Simulation summary

ZnMgCaAs₂ in P2/m, monoclinic by DFT-r2SCAN -> volume of the unit cell (10 atoms) 220.3 Å³
MoCs₃O₄ in Pnma, orthorhombic by r²SCAN+U -> volume of the unit cell (32 atoms) 788.8 Å³
Mg₃YSb₅Se₆S₆ in Cm, monoclinic by r²SCANh -> volume of the unit cell (42 atoms) 1123 Å³
Pb₃Zn in Pm-3m, cubic by DFT-PBEsol -> volume of the unit cell (Z = 1) 106.9 Å³
rhombohedral BiAlO3 in R3c by MACE-MPA-0 (machine-learned potential) -> volume of the unit cell (hexagonal axes) 348.5 Å³, number of formula units Z 6
WKF₇ in Cmcm, orthorhombic by DFT-r2SCAN -> volume of the unit cell (36 atoms) 650.2 Å³
Al₂Mn in I4/mmm, tetragonal by DFT-r2SCAN -> volume of the unit cell (6 atoms) 84.78 Å³
In₂Zn₂Se₅ in P3m1, trigonal by r²SCAN+rVV10 -> volume of the unit cell (9 atoms) 223.7 Å³